DFT results

- F1 Ni1 Sb1 (space group Pmmn): DFT-r2SCAN imaginary part of the dielectric constant due to interband transitions at 0.5 eV 34, imaginary part of the dielectric constant due to interband transitions at 0.75 eV 25, imaginary part of the dielectric constant due to interband transitions at 1 eV 18, imaginary part of the dielectric constant due to interband transitions at 1.25 eV 16, imaginary part of the dielectric constant due to interband transitions at 1.5 eV 16, imaginary part of the dielectric constant due to interband transitions at 2 eV 14
- Ca1 O6 Rh3 (space group P2<sub>1</sub>/m): DFT-r2SCAN mean net atomic charge of Ca from Bader analysis 1.60 e, mean net atomic charge of Rh from Bader analysis 1.41 e, mean net atomic charge of O from Bader analysis -0.97 e
- Co13 La6 Sn1 (space group I4/mcm), (001) surface plane, terminated by Sn over 2 La: DFT-r2SCAN vacuum work function 4.63 eV
- Al3 Pd1 Zr2 (space group R-3m), +1.5% uniaxial strain along [1-100]: EAM (force field) (remark: doubtful: it relaxed to a cell whose proportions differ from the given one's by over 8%) lowest Γ-point phonon frequency excluding acoustic modes (imaginary reported as negative) 81.11 cm^-1
- D022 TaPd3 (space group I4/mmm), Rh substituting for Ta, 1 in 9: DFT-PBEsol density of states N(E) averaged over approximately E<sub>F</sub> ± 0.4 eV 0.476 states/eV per atom
- Ca4 O9 Ta2 (space group P2<sub>1</sub>/c): DFT-r2SCAN maximum polar LO phonon wavenumber 817 cm^-1
- C<sub>6</sub>H<sub>6</sub>LaNO<sub>8</sub>S (space group P-1): r²SCAN+rVV10 C<sub>24</sub> 0.6 GPa, C<sub>25</sub> 2.8 GPa, C<sub>26</sub> -3.1 GPa, C<sub>34</sub> -1.8 GPa, C<sub>35</sub> 19.8 GPa, C<sub>36</sub> -0.7 GPa
- Sr2YBiCu2O7 (space group Ima2): DFT-r2SCAN G-modulus 58.9 GPa, tensile modulus 151 GPa, lateral contraction ratio ν 0.28, density 6.60 g/cm3, hydrostatic bulk modulus 111 GPa, A<sub>U</sub> 0.49
- Ga1 Ir1 S2 Sn1 (space group Cm): DFT-r2SCAN C<sub>11</sub> 206 GPa, C<sub>12</sub> 59.7 GPa, C<sub>13</sub> 72.5 GPa, C<sub>22</sub> 170 GPa, C<sub>23</sub> 69.2 GPa, C<sub>33</sub> 153 GPa
- MgSe–Cd<sub>x</sub>Mg<sub>1−x</sub>S (x = 0.625) heterointerface on InP(001): HSE06 with spin–orbit coupling CBM of Cd<sub>0.625</sub>Mg<sub>0.375</sub>S relative to MgSe -0.781 eV, VBM of MgSe relative to Cd<sub>0.625</sub>Mg<sub>0.375</sub>S 0.017 eV, calculated E<sub>g</sub>(MgSe) 3.524 eV, calculated E<sub>g</sub>(Cd<sub>0.625</sub>Mg<sub>0.375</sub>S) 2.760 eV
- Fe2 La1 N1 Si1 (space group Cmcm): DFT-r2SCAN ρλ product along the least favorable axis 490 ×10⁻¹⁶ Ω m²
- Hf2 Ni1 P1 (space group P2<sub>1</sub>/m): DFT-r2SCAN ħω_p 3.15 eV, Fermi velocity v<sub>F</sub> (rms) 3.49 ×10⁵ m/s, electrical resistivity times electron MFP 19.3 ×10⁻¹⁶ Ω m², minimum plasma energy ħω_p 1.95 eV, ω<sub>p</sub>,max 4.53 eV, best-axis ρλ 10.4 ×10⁻¹⁶ Ω m²
- Ni2In-type calcium dihydride, negative charge carriers (e⁻): r²SCAN with spin–orbit coupling (remark: The undoped crystal's own electrons and holes change the coefficient by 10 μV/K or more up to 10¹⁸ per cm³ at 900 K, and the second set's often at heavier doping and lower temperature too. Those values hang on the gap, and on giving electrons and holes the same relaxation time. r2SCAN usually makes a gap too narrow. HSE06 gives these bands a gap of 1.50 eV) thermoelectric power at 300 K and a carrier density of 1e+18 cm⁻³ -531 μV K⁻¹, thermoelectric power at 300 K and a carrier density of 1e+19 cm⁻³ -334 μV K⁻¹, thermoelectric power at 300 K and a carrier density of 1e+20 cm⁻³ -152 μV K⁻¹, thermoelectric power at 300 K and a carrier density of 1e+21 cm⁻³ -41 μV K⁻¹
- foordite (tin niobate), Sn-119 Mossbauer data: DFT-r2SCAN tin isomer shift referenced to SnO<sub>2</sub> or CaSnO<sub>3</sub> 3.41 mm/s, Sn Mössbauer ΔE<sub>Q</sub> 1.66 mm/s, zz component of the Sn electric-field-gradient tensor in its principal axis system -19.8 ×10²¹ V/m², (V<sub>xx</sub> − V<sub>yy</sub>)/V<sub>zz</sub> at the Sn site 0.23
- LiBr (100) grown on Ta<sub>2</sub>O<sub>5</sub> (110): r²SCAN+rVV10 ideal work of separation 0.67 J/m2, minimum atom–atom distance between film and substrate 1.95 Å, interfacial dipole energy 0.46 eV
- Bi1 Sb1 Y2 (space group R-3m): r²SCAN+rVV10 B<sub>0</sub> 63 GPa